r2SCAN+DMFT at 600 K with no U on the anions, paramagnetic, from the conductivity under 0.5 eV predicts that Ti4N5 (I4/m) (double counting: following, bands: r2scan, kelvin: 600, wavelength: 5000) has a plasma energy from the DMFT conductivity integrated up to 0.5 eV of 3.56 eV.